compound  symmetry  theory  wire-grid polarisation extinction ratio for 193 nm light [dB]  wire-grid transmittance T at λ = 193 nm [%]
Bi2 O1 Sr3  Cmcm, no. 63  Meep, on r²SCAN+rVV10  11.6  24
Cd12 Nd1  I4/mmm, no. 139  Meep, on r²SCAN  -1.1  26
Sb8 Se3  R-3m, no. 166  Meep, on r²SCAN+D4  6.7  22
I1 Na3 Te2  P6₃/mmc, no. 194  Meep, on r²SCAN+rVV10 with the gap of HSE06  33.6  26